DFT results

compound; space group; system; theory; remark; substitution energy [eV]
MgCdZn2O4; P-42m; Bi substituting for Mg, 1 in 4; DFT (LDA); doubtful: it includes the strain energy of another functional's geometry; 4.53
Cu2InSeS2; Cc; Sb substituting for Se, 1 in 6; DFT-PBEsol; -; 1.08
AlB2-type yttrium disilicide; -; Sb dopant on an Y site, 1 in every 8 substituted; r2SCAN+D3(BJ)-ATM; doubtful; 4.73
Mo3S3Se5W; Pm, monoclinic; Cl dopant on a S site (site 1 of 3), 1 in every 6 substituted; SevenNet-l3i5+D3(BJ) (machine-learned potential); -; 0.24
Hf3N8Sc5; R-3m, rhombohedral; As dopant on a N site (next to 3 Hf and 3 Sc), 1 in every 16 substituted; MACE-MPA-0 (machine-learned potential); -; 5.22
Ba4GeZn3; Pmm2, orthorhombic; Al dopant on a Ge site, 1 in every 4 substituted; DFT-r2SCAN; -; 0.76
Hf3N; R-3c; Ti substituting for Hf, 1 in 24; DFT (LDA); doubtful: it includes the strain energy of another functional's geometry; 0.16
Ge2Pt3; Cmcm, orthorhombic; Ta dopant on a Ge site (7-fold site), 1 in every 12 substituted; DFT-r2SCAN; -; 0.40